DFT results

[PBEsol] lacunar spinel Ti4GaS8 (001) surface, film thickness 14.8 Å: surface energy γ = 0.35 J/m2